Calculated properties

Q: What does r2SCAN with HSE06 band edges give for a Cu self-interstitial in delafossite YCuO2 in R-3m, rhombohedral (growth conditions most conducive to defect formation)?
A: The formation energy with Fermi level in mid gap is 1.96 eV.

Q: What does r2SCAN with HSE06 band edges give for a Sm-on-In substitution in Ba2InO3F in P4/nmm, tetragonal (growth conditions most conducive to defect formation)?
A: The formation energy with Fermi level in mid gap is 0.30 eV.

Q: What does r2SCAN with HSE06 band edges give for interstitial S in Cu2GeS3 in Imm2 (in the growth that favours it most) (remark: further charges may be stable)?
A: The formation energy with Fermi level in mid gap is 2.34 eV.

Task: estimate the r2SCAN with HSE06 band edges result for a H interstitial defect in tantalum vanadium oxide TaVO5 in P2_1/c, monoclinic (growth conditions most conducive to defect formation) (remark: further charges may be stable).
Answer: formation energy with Fermi level in mid gap -0.71 eV

Q: What does r2SCAN with HSE06 band edges give for a H interstitial defect in Cu2GaAlSe2S2 in C2, monoclinic (growth conditions most conducive to defect formation)?
A: The formation energy with Fermi level in mid gap is 2.00 eV.

Q: What does r2SCAN with HSE06 band edges give for a N-on-S substitution in Sm2Ti2O5S2 in I4/mmm, tetragonal (growth conditions most conducive to defect formation) (remark: further charges may be stable)?
A: The formation energy with Fermi level in mid gap is 2.65 eV.

Q: What does r2SCAN+rVV10 with HSE06 band edges give for a Sn-on-In substitution in luzonite-type In3GaAs4 in P-43m, cubic (growth conditions most conducive to defect formation)?
A: The formation energy with Fermi level in mid gap is -0.22 eV.

Task: estimate the r2SCAN with HSE06 band edges result for In vacancy in InGeO3 in P-31m (in the growth that favours it most) (remark: further charges may be stable).
Answer: formation energy with Fermi level in mid gap 7.18 eV